First-principles data

compound	symmetry	case	theory	remark	result
Hf3Cu4Sn4	C2/m	(20-1) surface	r2SCAN	on (20−1), with the saddle 0.30 eV below the gas	NH3 dissociation barrier starting from the gas-phase molecule at the r2SCAN level 0.00 eV
(102)-oriented AsCuLaP surface	P4/nmm, tetragonal	-	r2SCAN	on (102), nearest to La and P	NH3 dissociation barrier starting from the gas-phase molecule at the r2SCAN level 0.00 eV; kinetic barrier to dissociation of surface-bound NH3 with the r2SCAN meta-GGA 0.86 eV; NH3 dissociation TS energy (r2SCAN) 0.00 eV; r²SCAN co-adsorption energy of adjacent NH3 fragments -0.61 eV